{"compound": "In3AlN2SbP", "space_group": "Cm, No. 8", "method": "PET-OMAD-S (machine-learned potential)", "volume of the conventional unit cell (16 atoms) [Å³]": 328.4}
{"compound": "K2ClI", "space_group": "R-3m, No. 166", "method": "PBEsol", "volume of the conventional unit cell (hexagonal axes, 12 atoms) [Å³]": 439.2, "volume per atom [Å³]": 36.60}
{"compound": "YScAl2O6", "space_group": "R-3, No. 148", "method": "SevenNet-l3i5 (machine-learned potential)", "volume of the conventional unit cell (hexagonal axes) [Å³]": 361.2, "number of formula units Z": 3}
{"compound": "C2H8IN", "space_group": "C2/m, No. 12", "method": "optB88-vdW", "volume of the conventional unit cell (48 atoms) [Å³]": 530.7, "volume per atom [Å³]": 11.06}
{"compound": "Ca2PbWO6", "space_group": "C2/m, No. 12", "method": "MACE-MPA-0 (machine-learned potential)", "volume of the conventional unit cell [Å³]": 299.7, "number of formula units Z": 2, "volume per atom [Å³]": 14.98}
{"compound": "Sr4ZnCdPb4O2S12", "space_group": "P-4", "method": "HSE06", "volume of the conventional unit cell (24 atoms) [Å³]": 634.8, "volume per atom [Å³]": 26.45}
{"compound": "spinel In5AgS8", "method": "r2SCAN", "volume of the conventional unit cell (Z = 4) [Å³]": 1289}
{"compound": "LiZnP (lithium zinc phosphide)", "space_group": "P4/nmm, No. 129", "method": "r2SCAN", "volume of the conventional unit cell (Z = 2) [Å³]": 95.47, "volume per atom [Å³]": 15.91}